Task: estimate the r²SCAN result for ThZr$_2$Fe$_9$ (R-3m).
Answer: r2SCAN saturation magnetization μ_0M_s 1.17 T